Computed values

orthorhombic ordered CdS0.25Se0.5Te0.25 (space group Cmmm) by HSE06 => unit cell volume 376.5 Å³, number of atoms in the cell 16, volume per atom 23.53 Å³